Computed values

AuRb₂Cl (R3̄m, No. 166)
functional: r²SCAN
direction-averaged hole mass mh (harmonic mean): 2.828 m0

SrI₂ (R3̄m, No. 166)
functional: rVV10
direction-averaged hole mass mh (harmonic mean): 0.638 m0

Mo₄SeTe₇ (Pm, No. 6)
functional: vdW-DF-cx
direction-averaged hole mass mh (harmonic mean): 1.678 m0

NaClF₆ (R3̄m, No. 166)
functional: r²SCAN
direction-averaged hole mass mh (harmonic mean): 3.756 m0

GaAgFr₂F₆ (Fm3̄m, No. 225)
functional: mTASK
remark: doubtful
direction-averaged hole mass mh (harmonic mean): 2.644 m0

Al₈P₇As (F4̄3m, No. 216)
functional: PBEsol
direction-averaged hole mass mh (harmonic mean): 0.324 m0
Hill shear modulus: 44.91 GPa
E_VRH: 114.5 GPa
elastic stiffness constant C11: 125.4 GPa
elastic stiffness constant C12: 64.75 GPa

Mg₆Pb₂Se₄Te₃S (Fmm2, No. 42)
functional: r²SCAN
remark: doubtful
direction-averaged hole mass mh (harmonic mean): 2.103 m0

Pb3MgS4 (P4/mmm)
functional: r²SCAN
direction-averaged hole mass mh (harmonic mean): 0.148 m0

Ag3AlGa2S6 (P31m)
functional: MGGAC
direction-averaged hole mass mh (harmonic mean): 0.701 m0

GaAl₃Ba₂Te₈ (P4̄2m, No. 111)
functional: r²SCAN
direction-averaged hole mass mh (harmonic mean): 0.671 m0
largest normal-mode wavenumber at the simulation cell's Brillouin-zone center: 356.4 1/cm
excess enthalpy over a mechanical mixture of P4/nbm BaAl₂Te₄ and P4/nbm BaGa₂Te₄: 0.198 meV atom⁻¹

MgLiNaS₂ (I4̄m2, No. 119)
functional: r²SCAN
direction-averaged hole mass mh (harmonic mean): 0.992 m0

ilmenite-type MgGeO₃, uniaxial strain ∥ [11̄00]: -0.5%
functional: AM05
remark: doubtful
direction-averaged hole mass mh (harmonic mean): 1.862 m0

Au₂K₆IBr₃ (C2, No. 5)
functional: HSE06
remark: doubtful
direction-averaged hole mass mh (harmonic mean): 2.679 m0

BiSc₂SbS₆ (Cm, No. 8)
functional: r2SCAN+rVV10+SOC
direction-averaged hole mass mh (harmonic mean): 0.693 m0

Hg₂NCl (P6₃/mmc, No. 194)
functional: PBEsol
direction-averaged hole mass mh (harmonic mean): 0.944 m0
Hill shear modulus: 9.86 GPa
E_VRH: 28.03 GPa
elastic stiffness constant C11: 72.63 GPa
elastic stiffness constant C12: 54.07 GPa

Hf₂GeSiO₈ (C2/m, No. 12)
functional: AM05
direction-averaged hole mass mh (harmonic mean): 1.718 m0

Al₄SrBaS₄Se₄ (C222, No. 21)
functional: LMBJ
direction-averaged hole mass mh (harmonic mean): 1.004 m0

HgZn₃S₂Se₂ (C2, No. 5)
functional: HSE06
direction-averaged hole mass mh (harmonic mean): 0.316 m0
excess enthalpy over a mechanical mixture of I4̄2d Hg₂SSe and I4̄2d Zn₂SSe: 6.983 meV atom⁻¹

Ga₄InAs₄P (Imm2, No. 44)
functional: PBEsol
direction-averaged hole mass mh (harmonic mean): 0.070 m0
Hill shear modulus: 39.97 GPa
E_VRH: 100.4 GPa
Voigt-Reuss-Hill Poisson ratio ν_VRH: 0.256
Vickers hardness HV from an empirical formula: 6.036 GPa

Zn₂HgCdSe₄ (P4̄2m, No. 111)
functional: GLLB-SC
direction-averaged hole mass mh (harmonic mean): 0.173 m0

BiLi₂Cs (Pmmn, No. 59)
functional: rMS-RPBEl
remark: doubtful
direction-averaged hole mass mh (harmonic mean): 0.231 m0

BeCd2STe2 (P63mc)
functional: r²SCAN
direction-averaged hole mass mh (harmonic mean): 0.370 m0

SnMgPbSe₃ (Imm2, No. 44)
functional: AM05
remark: doubtful
direction-averaged hole mass mh (harmonic mean): 0.187 m0

GaAl₃Hg₂Se₄ (Cm, No. 8)
functional: r²SCAN
direction-averaged hole mass mh (harmonic mean): 0.575 m0
Hill shear modulus: 10.44 GPa
E_VRH: 26.63 GPa
largest normal-mode wavenumber at the simulation cell's Brillouin-zone center: 454.4 1/cm
excess enthalpy over a mechanical mixture of C2/m HgGa₂Se₂ and C2/m HgAl₂Se₂: -5.785 meV atom⁻¹
Voigt-Reuss-Hill Poisson ratio ν_VRH: 0.275

InB₃N₄ (P4̄3m, No. 215)
functional: LDA
remark: doubtful
direction-averaged hole mass mh (harmonic mean): 1.069 m0

Ag₂Sr₂AsPO₈ (Amm2, No. 38)
functional: PBEsol
direction-averaged hole mass mh (harmonic mean): 1.851 m0
Hill shear modulus: 23.81 GPa
E_VRH: 65.59 GPa
largest normal-mode wavenumber at the simulation cell's Brillouin-zone center: 984.1 1/cm
excess enthalpy over a mechanical mixture of Cmcm SrAgAsO₄ and Cmcm SrAgPO₄: 3.371 meV atom⁻¹
Voigt-Reuss-Hill Poisson ratio ν_VRH: 0.377

RbLaPbF6 (P3)
functional: r2SCAN+rVV10
direction-averaged hole mass mh (harmonic mean): 3.855 m0

InHg₂LiSe₂S₂ (P4̄, No. 81), biaxially strained by +2% in the (001) plane
functional: rSCAN
direction-averaged hole mass mh (harmonic mean): 0.361 m0

SiGe5N8 (Pm)
functional: LDA
remark: doubtful
direction-averaged hole mass mh (harmonic mean): 6.095 m0

PdRb₂H₆ (Fm3̄m, No. 225), biaxially strained by -0.5% in the (001) plane
functional: mBJ
remark: doubtful
direction-averaged hole mass mh (harmonic mean): 4.342 m0

Tl₄H₂SeSBr₂ (Pm, No. 6)
functional: r²SCAN
direction-averaged hole mass mh (harmonic mean): 0.755 m0
largest normal-mode wavenumber at the simulation cell's Brillouin-zone center: 2626 1/cm
excess enthalpy over a mechanical mixture of P21/m Tl₂HSBr and P21/m Tl₂HSeBr: 0.950 meV atom⁻¹

BeRb₂Cs₂AsP (R3m, No. 160)
functional: r²SCAN
direction-averaged hole mass mh (harmonic mean): 1.507 m0
largest normal-mode wavenumber at the simulation cell's Brillouin-zone center: 828.3 1/cm
excess enthalpy over a mechanical mixture of R3̄m Cs₂Rb₂BeP₂ and R3̄m Cs₂Rb₂BeAs₂: 0.308 meV atom⁻¹